| Compound | Symmetry | Theory | Result |
|---|---|---|---|
| LiHfIrGe | F-43m | PET-MAD-S 1.6+D3(BJ) (machine-learned potential) | unit cell volume 240.0 Å³; number of atoms in the cell 16 |
| Nb3VN5 | Cm | r2SCAN | volume of the conventional unit cell (Z = 2) 194.5 Å³; volume per atom 10.80 Å³ |
| CaIn2Ge2 | C2/m | HSE06 | conventional cell volume 252.2 Å³; number of atoms in the cell 10 |
| CuI (copper monoiodide) | P3m1 | MACE-MPA-0+D3(BJ) (machine-learned potential) | unit cell volume 303.6 Å³; number of formula units Z 6 |
| Sr2ScFeO5 | Ima2 | PBE+U | cell volume V 530.6 Å³; number of atoms in the cell 36 |
| TiGaB | P-6m2 | optB88-vdW | volume of the conventional unit cell 36.91 Å³; number of formula units Z 1 |
| BaMg2 | P63/mmc | PET-OMAD-S (machine-learned potential) | unit cell volume (Z = 4) 389.2 Å³; volume per atom 32.44 Å³ |
| La21V8C12Bi7 | Fm-3m | r2SCAN | unit-cell volume (Z = 4) 4748 Å³ |
| YLu3Al4 | Im-3m | PBEsol | volume of the conventional unit cell 340.8 Å³; number of formula units Z 2 |
| Ca2AgAuCu2Si4 | C222 | mBEEF | unit cell volume (Z = 2) 349.4 Å³ |
| CdTc2O8 | P-3m1 | rev-vdW-DF2 | volume of the conventional unit cell (11 atoms) 188.3 Å³ |
| Sr2BiCl | R-3m | BEEF-vdW | unit cell volume (hexagonal axes, 12 atoms) 451.3 Å³ |
| LaRhIn | P-62m | r2SCAN | unit-cell volume (9 atoms) 209.2 Å³ |
| MgCu3Zn2 | P6_3/mmc | r2SCAN | cell volume (12 atoms) 163.2 Å³; volume per atom 13.60 Å³ |
| Co2Ni | Pnma | EAM (force field) | cell volume V (Z = 4) 142.1 Å³ |
| CaMg2Y3Te3Se3 | Cm | MACE-MPA-0 (machine-learned potential) | unit cell volume 629.6 Å³; number of formula units Z 2; volume per atom 26.23 Å³ |